SevenNet-l3i5 (machine-learned potential) predicts that LaPd2Al in P6_3/mmc has a formation energy of -0.90 eV atom⁻¹.
DFT-PBEsol gives Fr2AgBiBr6 in Fm-3m a formation energy of -1.24 eV atom⁻¹.
r²SCAN+rVV10 gives Rb2HgPuCl6 in P-1 a formation energy of -1.99 eV atom⁻¹.
DFT-r2SCAN gives Sc6Ni5Al in Cmmm a formation energy of -0.45 eV atom⁻¹.
DFT-r2SCAN gives Mo2Ru5Zn3 in Cmcm a formation energy of -0.02 eV atom⁻¹.
DFT-PBEsol gives SrCa3Rh4Sn4 in I4mm a formation energy of -0.67 eV atom⁻¹.
DFT-r2SCAN gives Sn4C in P-3m1 a formation energy of 0.07 eV atom⁻¹.
revTPSS predicts that CoFeB2 in Amm2 (remark: doubtful: it includes the strain energy of another functional's geometry) has a formation energy of -0.42 eV atom⁻¹.
DFT-r2SCAN predicts that Ga8SiGe3O4 in C2 has a formation energy of -0.62 eV atom⁻¹.
DFT-r2SCAN gives Sr3AlSn2 in Pnma a formation energy of -0.63 eV atom⁻¹.
DFT-HSE06 gives Cd2SeS in P-4m2 a formation energy of -0.76 eV atom⁻¹.
r²SCAN+rVV10 gives HfSbTe4 in C2/m a formation energy of -0.49 eV atom⁻¹.
r²SCAN+SOC gives Ga2AlIn2Sb5 in R3m a formation energy of -0.22 eV atom⁻¹.
r²SCAN+U predicts that LiVSi2O6 clinopyroxene in C2/c has a formation energy of -2.90 eV atom⁻¹.
MACE-MPA-0 (machine-learned potential) gives Zr2PtGa2 in P4/mbm a formation energy of -0.79 eV atom⁻¹.
DFT-r2SCAN gives Sc3C2O in Immm (no spin) a formation energy of -1.51 eV atom⁻¹.
PET-MAD-S 1.6 (machine-learned potential) gives CuZnGa2 in Cmcm a formation energy of 0.01 eV atom⁻¹.
SG4 predicts that La2S2BrI in Pmm2 (remark: doubtful: it includes the strain energy of another functional's geometry) has a formation energy of -1.99 eV atom⁻¹.
DFT-HSE06 gives NaLiBa2B2S6 in P2_1/c a formation energy of -1.39 eV atom⁻¹.
DFT-r2SCAN predicts that Ba3In2Ge2 in Immm has a formation energy of -0.66 eV atom⁻¹.
DFT-PBEsol gives LuIr2 in Fd-3m a formation energy of -0.77 eV atom⁻¹.
SCAN+rVV10 predicts that Ti3CuN in P63/mmc has a formation energy of -0.85 eV atom⁻¹.
DFT-r2SCAN gives Cs2SrSn2Se3S in Cm a formation energy of -1.27 eV atom⁻¹.
DFT-HSE06 gives BaMgO2 in P4/nmm a formation energy of -2.64 eV atom⁻¹.
DFT-r2SCAN predicts that Mn3Sn2S2 in R-3m has a formation energy of -0.42 eV atom⁻¹.
r²SCAN+U gives Ba2VF6 in P2_1/c a formation energy of -3.77 eV atom⁻¹.
DFT-r2SCAN gives Ac2Au3Al4Ge in P-4m2 a formation energy of -0.75 eV atom⁻¹.
DFT-r2SCAN predicts that Ca2MgPt3Al4 in P-4m2 has a formation energy of -0.88 eV atom⁻¹.
DFT-r2SCAN gives SrCa3Mg4Si8O24 in P2 a formation energy of -3.19 eV atom⁻¹.
PBE0 gives ilmenite NaBiO3 in R-3 a formation energy of -1.11 eV atom⁻¹.
DFT-r2SCAN predicts that TiTa in P4/mmm has a formation energy of 0.07 eV atom⁻¹.
DFT-PBEsol gives SrPt2As in I-42d a formation energy of -0.61 eV atom⁻¹.